{"compound": "C9H17NO4", "space_group": "P2_1, #4", "method": "r²SCAN+rVV10 shifted to the HSE06 gap", "onset of direct absorption at 1 per μm [eV]": 7.04, "calculated onset above band gap [eV]": 0.24, "onset of direct absorption at 10 per μm [eV]": 7.25, "direct absorption at 589 nm [per μm]": 0.00, "efficiency of an ideal solar cell 0.5 μm thick by direct absorption [%]": 0.0}
{"compound": "lead aluminum titanium oxide PbAl2Ti2O8", "space_group": "P-3, #147", "method": "r²SCAN shifted to the HSE06 gap + SOC", "onset of direct absorption at 1 per μm [eV]": 5.32, "calculated onset above band gap [eV]": 0.01, "onset of direct absorption at 10 per μm [eV]": 5.32, "direct absorption at 589 nm [per μm]": 0.00, "efficiency of an ideal solar cell 0.5 μm thick by direct absorption [%]": 0.0}